- SbTe (space group P-3m1), n-type carriers: HSE06 with spin–orbit coupling thermopower at 300 K for a doping level of 1e+18 cm⁻³ 79 μV K⁻¹, thermopower at 300 K for a doping level of 1e+19 cm⁻³ 58 μV K⁻¹, thermopower at 300 K for a doping level of 1e+20 cm⁻³ -32 μV K⁻¹, thermopower at 300 K for a doping level of 1e+21 cm⁻³ -38 μV K⁻¹
- tin triphosphide (space group R-3m), p-type conduction: r²SCAN with spin–orbit coupling (remark: The undoped crystal's own electrons and holes change the coefficient by 10 μV/K or more up to 10²¹ per cm³ at 300 K, up to 10²¹ at 600 K and up to 10²¹ at 900 K, and the second set's often at heavier doping and lower temperature too. Those values hang on the overlap, and on giving electrons and holes the same relaxation time. r2SCAN can close a real gap. HSE06 gives these bands no gap) thermopower at 300 K for a doping level of 1e+18 cm⁻³ 3 μV K⁻¹, thermopower at 300 K for a doping level of 1e+19 cm⁻³ 3 μV K⁻¹, thermopower at 300 K for a doping level of 1e+20 cm⁻³ 3 μV K⁻¹, thermopower at 300 K for a doping level of 1e+21 cm⁻³ 2 μV K⁻¹
- double perovskite La2LiNbO6, n-type carriers: r²SCAN with spin–orbit coupling thermopower at 300 K for a doping level of 1e+18 cm⁻³ -628 μV K⁻¹, thermopower at 300 K for a doping level of 1e+19 cm⁻³ -430 μV K⁻¹, thermopower at 300 K for a doping level of 1e+20 cm⁻³ -241 μV K⁻¹, thermopower at 300 K for a doping level of 1e+21 cm⁻³ -102 μV K⁻¹
- F13RbSb4 (space group I4/m), n-type carriers: r²SCAN with spin–orbit coupling thermopower at 300 K for a doping level of 1e+18 cm⁻³ -624 μV K⁻¹, thermopower at 300 K for a doping level of 1e+19 cm⁻³ -426 μV K⁻¹, thermopower at 300 K for a doping level of 1e+20 cm⁻³ -236 μV K⁻¹, thermopower at 300 K for a doping level of 1e+21 cm⁻³ -78 μV K⁻¹
- antifluorite magnesium stannide (space group Fm-3m), p-type conduction: HSE06 with spin–orbit coupling thermopower at 300 K for a doping level of 1e+18 cm⁻³ -28 μV K⁻¹, thermopower at 300 K for a doping level of 1e+19 cm⁻³ 110 μV K⁻¹, thermopower at 300 K for a doping level of 1e+20 cm⁻³ 85 μV K⁻¹, thermopower at 300 K for a doping level of 1e+21 cm⁻³ 29 μV K⁻¹
- Al4La2O9 (space group Pbam), n-type carriers: r²SCAN with spin–orbit coupling thermopower at 300 K for a doping level of 1e+18 cm⁻³ -675 μV K⁻¹, thermopower at 300 K for a doping level of 1e+19 cm⁻³ -478 μV K⁻¹, thermopower at 300 K for a doping level of 1e+20 cm⁻³ -287 μV K⁻¹, thermopower at 300 K for a doping level of 1e+21 cm⁻³ -122 μV K⁻¹
- AgCu2PS4 (space group Pmn21), n-type carriers: HSE06 with spin–orbit coupling thermopower at 300 K for a doping level of 1e+18 cm⁻³ -332 μV K⁻¹, thermopower at 300 K for a doping level of 1e+19 cm⁻³ -159 μV K⁻¹, thermopower at 300 K for a doping level of 1e+20 cm⁻³ -116 μV K⁻¹, thermopower at 300 K for a doping level of 1e+21 cm⁻³ -58 μV K⁻¹
- palladium thiophosphate (space group P-3m1), n-type carriers: HSE06 with spin–orbit coupling thermopower at 300 K for a doping level of 1e+18 cm⁻³ -615 μV K⁻¹, thermopower at 300 K for a doping level of 1e+19 cm⁻³ -418 μV K⁻¹, thermopower at 300 K for a doping level of 1e+20 cm⁻³ -228 μV K⁻¹, thermopower at 300 K for a doping level of 1e+21 cm⁻³ -61 μV K⁻¹
- double perovskite barium magnesium tungstate, p-type conduction: r²SCAN with spin–orbit coupling thermopower at 300 K for a doping level of 1e+18 cm⁻³ 756 μV K⁻¹, thermopower at 300 K for a doping level of 1e+19 cm⁻³ 558 μV K⁻¹, thermopower at 300 K for a doping level of 1e+20 cm⁻³ 361 μV K⁻¹, thermopower at 300 K for a doping level of 1e+21 cm⁻³ 174 μV K⁻¹
- perovskite rubidium calcium hydride, n-type carriers: HSE06 with spin–orbit coupling thermopower at 300 K for a doping level of 1e+18 cm⁻³ -497 μV K⁻¹, thermopower at 300 K for a doping level of 1e+19 cm⁻³ -302 μV K⁻¹, thermopower at 300 K for a doping level of 1e+20 cm⁻³ -126 μV K⁻¹, thermopower at 300 K for a doping level of 1e+21 cm⁻³ -32 μV K⁻¹
- Na2C2O4 (space group P21/c), electrons: r²SCAN with spin–orbit coupling thermopower at 300 K for a doping level of 1e+18 cm⁻³ -634 μV K⁻¹, thermopower at 300 K for a doping level of 1e+19 cm⁻³ -437 μV K⁻¹, thermopower at 300 K for a doping level of 1e+20 cm⁻³ -243 μV K⁻¹, thermopower at 300 K for a doping level of 1e+21 cm⁻³ -81 μV K⁻¹
- cobalt phosphoselenide (space group P21/c), p-type conduction: HSE06 with spin–orbit coupling thermopower at 300 K for a doping level of 1e+18 cm⁻³ 426 μV K⁻¹, thermopower at 300 K for a doping level of 1e+19 cm⁻³ 233 μV K⁻¹, thermopower at 300 K for a doping level of 1e+20 cm⁻³ 79 μV K⁻¹, thermopower at 300 K for a doping level of 1e+21 cm⁻³ 18 μV K⁻¹
- Bi2Al4O9 (space group Pbam), electrons: HSE06 with spin–orbit coupling thermopower at 300 K for a doping level of 1e+18 cm⁻³ -444 μV K⁻¹, thermopower at 300 K for a doping level of 1e+19 cm⁻³ -251 μV K⁻¹, thermopower at 300 K for a doping level of 1e+20 cm⁻³ -92 μV K⁻¹, thermopower at 300 K for a doping level of 1e+21 cm⁻³ -28 μV K⁻¹
- Lu2O7Ta2 (space group Fd-3m), p-type conduction: HSE06 with spin–orbit coupling thermopower at 300 K for a doping level of 1e+18 cm⁻³ 41 μV K⁻¹, thermopower at 300 K for a doping level of 1e+19 cm⁻³ 47 μV K⁻¹, thermopower at 300 K for a doping level of 1e+20 cm⁻³ 69 μV K⁻¹, thermopower at 300 K for a doping level of 1e+21 cm⁻³ 15 μV K⁻¹
- SrLaI4 (space group C2/c), holes: r²SCAN with spin–orbit coupling (remark: The undoped crystal's own electrons and holes change the coefficient by 10 μV/K or more up to 10²⁰ per cm³ at 300 K, up to 10²⁰ at 600 K and up to 10²⁰ at 900 K, and the second set's often at heavier doping and lower temperature too. Those values hang on the overlap, and on giving electrons and holes the same relaxation time. r2SCAN can close a real gap) thermopower at 300 K for a doping level of 1e+19 cm⁻³ 10 μV K⁻¹, thermopower at 300 K for a doping level of 1e+20 cm⁻³ 39 μV K⁻¹, thermopower at 300 K for a doping level of 1e+21 cm⁻³ 2 μV K⁻¹
- LaO2Rb (space group R-3m), p-type conduction: r²SCAN with spin–orbit coupling thermopower at 300 K for a doping level of 1e+18 cm⁻³ 686 μV K⁻¹, thermopower at 300 K for a doping level of 1e+19 cm⁻³ 488 μV K⁻¹, thermopower at 300 K for a doping level of 1e+20 cm⁻³ 298 μV K⁻¹, thermopower at 300 K for a doping level of 1e+21 cm⁻³ 148 μV K⁻¹
- AsO4Zr (space group Cm), n-type carriers: r²SCAN with spin–orbit coupling thermopower at 300 K for a doping level of 1e+18 cm⁻³ -609 μV K⁻¹, thermopower at 300 K for a doping level of 1e+19 cm⁻³ -412 μV K⁻¹, thermopower at 300 K for a doping level of 1e+20 cm⁻³ -224 μV K⁻¹, thermopower at 300 K for a doping level of 1e+21 cm⁻³ -79 μV K⁻¹
- Al2S5SeZn3 (space group R3), n-type carriers: HSE06 with spin–orbit coupling thermopower at 300 K for a doping level of 1e+18 cm⁻³ -305 μV K⁻¹, thermopower at 300 K for a doping level of 1e+19 cm⁻³ -129 μV K⁻¹, thermopower at 300 K for a doping level of 1e+20 cm⁻³ -36 μV K⁻¹
- beta-silver orthovanadate, p-type conduction: HSE06 with spin–orbit coupling thermopower at 300 K for a doping level of 1e+18 cm⁻³ 664 μV K⁻¹, thermopower at 300 K for a doping level of 1e+19 cm⁻³ 466 μV K⁻¹, thermopower at 300 K for a doping level of 1e+20 cm⁻³ 274 μV K⁻¹, thermopower at 300 K for a doping level of 1e+21 cm⁻³ 112 μV K⁻¹
- ABW-type LiZnPO4·H2O, p-type conduction: r²SCAN with spin–orbit coupling (remark: The holes are so heavy that they may hop rather than move in bands, which the calculation assumes) thermopower at 300 K for a doping level of 1e+18 cm⁻³ 766 μV K⁻¹, thermopower at 300 K for a doping level of 1e+19 cm⁻³ 568 μV K⁻¹, thermopower at 300 K for a doping level of 1e+20 cm⁻³ 370 μV K⁻¹, thermopower at 300 K for a doping level of 1e+21 cm⁻³ 172 μV K⁻¹
- AlInO3 (space group Pnma), p-type conduction: r²SCAN with spin–orbit coupling thermopower at 300 K for a doping level of 1e+18 cm⁻³ 726 μV K⁻¹, thermopower at 300 K for a doping level of 1e+19 cm⁻³ 528 μV K⁻¹, thermopower at 300 K for a doping level of 1e+20 cm⁻³ 335 μV K⁻¹, thermopower at 300 K for a doping level of 1e+21 cm⁻³ 168 μV K⁻¹
- AlMgS7Y3 (space group P63), n-type carriers: HSE06 with spin–orbit coupling thermopower at 300 K for a doping level of 1e+18 cm⁻³ -651 μV K⁻¹, thermopower at 300 K for a doping level of 1e+19 cm⁻³ -454 μV K⁻¹, thermopower at 300 K for a doping level of 1e+20 cm⁻³ -261 μV K⁻¹, thermopower at 300 K for a doping level of 1e+21 cm⁻³ -86 μV K⁻¹
- Cs2Pd3S4 (space group Fmmm), p-type conduction: r²SCAN with spin–orbit coupling (remark: The undoped crystal's own electrons and holes change the coefficient by 10 μV/K or more up to 10¹⁸ per cm³ at 900 K, and the second set's often at heavier doping and lower temperature too. Those values hang on the gap, and on giving electrons and holes the same relaxation time. r2SCAN usually makes a gap too narrow. HSE06 gives these bands a gap of 2.35 eV) thermopower at 300 K for a doping level of 1e+18 cm⁻³ 651 μV K⁻¹, thermopower at 300 K for a doping level of 1e+19 cm⁻³ 454 μV K⁻¹, thermopower at 300 K for a doping level of 1e+20 cm⁻³ 268 μV K⁻¹, thermopower at 300 K for a doping level of 1e+21 cm⁻³ 119 μV K⁻¹
- Sn2GeF8 (space group C2/m), holes: HSE06 with spin–orbit coupling thermopower at 300 K for a doping level of 1e+18 cm⁻³ 734 μV K⁻¹, thermopower at 300 K for a doping level of 1e+19 cm⁻³ 535 μV K⁻¹, thermopower at 300 K for a doping level of 1e+20 cm⁻³ 338 μV K⁻¹, thermopower at 300 K for a doping level of 1e+21 cm⁻³ 149 μV K⁻¹